First-principles data

We ran MACE-MPA-0 (machine-learned potential) on Ca2Pd3Ga (space group R-3m) and found that its conventional cell volume (hexagonal axes) is 347.8 Å³ and its number of formula units Z is 3.
We ran DFT (PBEsol) on GaInZnTe2Se2 (space group C2) and found that its conventional cell volume (14 atoms) is 394.2 Å³.
When Ga4MgY (space group Immm) is calculated with r2SCAN meta-GGA, the conventional cell volume (Z = 2) is 229.1 Å³ and the volume per atom is 19.09 Å³.
We ran DFT (PBEsol) on Cs2HOCl (space group P2_1/m) and found that its conventional cell volume is 273.7 Å³, its number of formula units Z is 2 and its volume per atom is 27.37 Å³.
When TiW3 (space group Pmm2) is calculated with SevenNet-0 (machine-learned potential), the conventional cell volume is 130.7 Å³ and the number of atoms in the cell is 8.
When In2CdPbCl6 (space group P4mm) is calculated with r²SCAN+rVV10, the conventional cell volume is 312.5 Å³, the number of atoms in the cell is 10 and the volume per atom is 31.25 Å³.
When Ni2HfB2 (space group I4/mmm) is calculated with r2SCAN meta-GGA, the conventional cell volume is 100.9 Å³ and the number of formula units Z is 2.
When NaSbS2 (space group C2/m) is calculated with HSE06+D3, the conventional cell volume (Z = 4) is 346.1 Å³.
When Mg9Tb (space group R-3m) is calculated with DFT (PBE), the conventional cell volume (hexagonal axes) is 1422 Å³ and the number of formula units Z is 6.
We ran HSE06 hybrid DFT on BeSiN2 (space group P-4m2) and found that its conventional cell volume is 32.92 Å³ and its number of formula units Z is 1.
We ran r²SCAN+SOC on MoTa3Si2C2 (space group P3m1) and found that its conventional cell volume (Z = 1) is 107.7 Å³ and its volume per atom is 13.47 Å³.
We ran HSE06 hybrid DFT on Al3Fe2Mn (space group P4/mmm) (remark: doubtful: it relaxed to a cell whose proportions differ from the given one's by over 8%) and found that its conventional cell volume (6 atoms) is 83.48 Å³.
We ran BLYP on AgZrMg (space group P6_3/mmc) and found that its conventional cell volume is 124.3 Å³, its number of formula units Z is 2 and its volume per atom is 20.72 Å³.
When TaBiSr2O6 (space group P4/mmm) is calculated with DFT (PBEsol), the conventional cell volume (10 atoms) is 151.0 Å³.
We ran r²SCAN+rVV10 on Cs2NiTeS2 (space group P21/m) and found that its conventional cell volume is 387.5 Å³ and its number of formula units Z is 2.
We ran MACE-MPA-0 (machine-learned potential) on Al4Ni3Co3Ta2 (space group I4/mmm) and found that its conventional cell volume is 303.3 Å³ and its number of atoms in the cell is 24.
We ran DFT (PBEsol) on NiMnSbI (space group P3m1) and found that its conventional cell volume is 80.57 Å³ and its number of atoms in the cell is 4.
We ran LAK on Nd2Te3 (space group Pnma) and found that its conventional cell volume is 698.0 Å³ and its number of formula units Z is 4.
When W2Ta8Ti (space group C2/m) is calculated with DFT (PBEsol), the conventional cell volume (Z = 2) is 376.9 Å³.
When ScCuSi (space group P21/m) is calculated with r2SCAN meta-GGA, the conventional cell volume (18 atoms) is 278.3 Å³ and the volume per atom is 15.46 Å³.
When TaTe3 (space group P2_1/m) is calculated with PET-MAD-S 1.6+D3(BJ) (machine-learned potential), the conventional cell volume (16 atoms) is 436.4 Å³.
We ran HSE06 hybrid DFT on Al3PAs2 (space group I-4m2) and found that its conventional cell volume (12 atoms) is 264.3 Å³.
When Cu2TlTe2 (space group I4/mmm) is calculated with r2SCAN meta-GGA, the conventional cell volume (10 atoms) is 250.2 Å³.
We ran DFT (PBEsol) on SnCu2MgTe4 (space group Amm2) and found that its conventional cell volume (16 atoms) is 468.7 Å³ and its volume per atom is 29.30 Å³.
When Pt4Ni3Ta2 (space group C2/m) is calculated with r2SCAN meta-GGA, the conventional cell volume (Z = 2) is 253.1 Å³.
We ran r2SCAN meta-GGA on Eu3BO6 (space group Cmc2_1) and found that its conventional cell volume is 517.6 Å³, its number of formula units Z is 4 and its volume per atom is 12.94 Å³.
When RuTiAgBaO6 (space group Pmm2) is calculated with r2SCAN meta-GGA, the conventional cell volume is 121.0 Å³, the number of formula units Z is 1 and the volume per atom is 12.10 Å³.
When CdSnO2 (space group Cmc2_1) is calculated with rev-vdW-DF2, the conventional cell volume is 245.0 Å³ and the number of atoms in the cell is 16.
We ran rMS-RPBEl on Pd2VNb (space group P4/mmm) and found that its conventional cell volume (4 atoms) is 59.83 Å³.
We ran r2SCAN meta-GGA on Ca3SiO5 (space group P6_3mc) and found that its conventional cell volume is 244.8 Å³, its number of atoms in the cell is 18 and its volume per atom is 13.60 Å³.
We ran DFT (PBE) on Cu2Co2As (space group P2) and found that its conventional cell volume is 128.6 Å³ and its number of atoms in the cell is 10.
When Al2InBP4 (space group R3m) is calculated with PET-OMat-S (machine-learned potential), the conventional cell volume (hexagonal axes) is 475.4 Å³, the number of formula units Z is 3 and the volume per atom is 19.81 Å³.